smithsonite (ZnCO<sub>3</sub>) in R-3c, no. 167 by optB86b-vdW => unit-cell volume (hexagonal axes) 283.8 Å³, number of formula units Z 6
Ba<sub>3</sub>CaP<sub>2</sub>Br<sub>2</sub> in Cm, no. 8 by r²SCAN+rVV10 => unit-cell volume 548.6 Å³, number of formula units Z 2
Li2CoW2O8 in P-1 by DFT (PBE) => unit-cell volume (13 atoms) 139.1 Å³, volume per atom 10.70 Å³
BaN6 in Fddd by r²SCAN-L => unit-cell volume 950.6 Å³, number of atoms in the cell 56, volume per atom 16.97 Å³
rosiaite (PbSb<sub>2</sub>O<sub>6</sub>) by PET-MAD-S 1.6 (machine-learned potential) => unit-cell volume 133.6 Å³, number of atoms in the cell 9
Mg3Sn2PbS3Se3 in Cm by PET-OMat-S (machine-learned potential) => unit-cell volume (24 atoms) 560.9 Å³, volume per atom 23.37 Å³
RbSrAu<sub>10</sub> in P6/mmm, no. 191 by DFT-LDA => unit-cell volume 247.7 Å³, number of atoms in the cell 12
FeGaAl in Pmmm, no. 47 by r2SCAN meta-GGA => unit-cell volume 46.35 Å³, number of atoms in the cell 3, volume per atom 15.45 Å³
Ta<sub>2</sub>NbRu<sub>3</sub> in P4/mmm, no. 123 by DFT (PBEsol) => unit-cell volume 93.48 Å³, number of atoms in the cell 6
Nb<sub>3</sub>AuZn in P2<sub>1</sub>3, no. 198 by r2SCAN meta-GGA => unit-cell volume 338.0 Å³, number of formula units Z 4, volume per atom 16.90 Å³
CsSrH<sub>2</sub>F in P4/mmm, no. 123 by DFT (PBEsol) => unit-cell volume (5 atoms) 108.8 Å³
SrCaBi<sub>6</sub> in P4/mmm, no. 123 by r²SCAN+rVV10 => unit-cell volume 247.2 Å³, number of atoms in the cell 8
cubic BaF<sub>2</sub> in Fm-3m, no. 225 by DFT (PBEsol) => unit-cell volume (Z = 4) 230.5 Å³
Pb<sub>4</sub>La<sub>2</sub>O<sub>7</sub> in C2/m, no. 12 by r2SCAN meta-GGA => unit-cell volume (Z = 4) 1066 Å³
cubic TiAl<sub>3</sub> by DFT (PBEsol) => unit-cell volume 61.55 Å³, number of atoms in the cell 4, volume per atom 15.39 Å³
Mn<sub>2</sub>SiGe<sub>3</sub> in Amm2, no. 38 by DFT-LDA (remark: not the ground state) => unit-cell volume (12 atoms) 151.1 Å³, volume per atom 12.59 Å³
B1 YN by WC => unit-cell volume (Z = 4) 114.9 Å³
Ag<sub>2</sub>ZnPbTe<sub>4</sub> in I-4, no. 82 by SevenNet-0 (machine-learned potential) => unit-cell volume 555.6 Å³, number of formula units Z 2
Sn<sub>7</sub>Si in P-43m, no. 215 by r²SCAN+rVV10 => unit-cell volume 262.9 Å³, number of atoms in the cell 8
TaMoW2 in Fm-3m by DFT-LDA => unit-cell volume (Z = 4) 250.0 Å³, volume per atom 15.63 Å³
HfTiZn4Al6 in I-42m by HSE06 hybrid DFT => unit-cell volume (24 atoms) 410.4 Å³
LaGaMoO<sub>6</sub> in P2<sub>1</sub>/m, no. 11 by r2SCAN meta-GGA => unit-cell volume 229.1 Å³, number of atoms in the cell 18, volume per atom 12.73 Å³
C<sub>7</sub>H<sub>5</sub>As in Pc, no. 7 by rVV10 => unit-cell volume 317.1 Å³, number of formula units Z 2
Mg2Cd2S3Te in P3m1 by PET-OMat-S (machine-learned potential) => unit-cell volume 215.7 Å³, number of formula units Z 1
Hf3GeO8 in P-43m by HSE06 hybrid DFT => unit-cell volume 127.6 Å³, number of formula units Z 1, volume per atom 10.63 Å³
fluorite ThO<sub>2</sub> by SCAN => unit-cell volume (Z = 4) 175.1 Å³, volume per atom 14.59 Å³
ZrNbN<sub>2</sub> in Amm2, no. 38 by SevenNet-0 (machine-learned potential) => unit-cell volume (Z = 2) 91.65 Å³
TaRh<sub>2</sub>B<sub>2</sub> in P3<sub>1</sub>, no. 144 by DFT (PBEsol) => unit-cell volume 166.5 Å³, number of formula units Z 3
Ge2SeS in Pmc21 by r²SCAN+rVV10 => unit-cell volume (8 atoms) 179.0 Å³, volume per atom 22.38 Å³
NbBeB in P6<sub>3</sub>/mmc, no. 194 by r2SCAN meta-GGA => unit-cell volume (6 atoms) 60.36 Å³
AgInNF in P3m1 by PBE+D3(BJ) => unit-cell volume 71.59 Å³, number of formula units Z 1
EuMoO4 in I41/a by r²SCAN+U => unit-cell volume (Z = 4) 329.8 Å³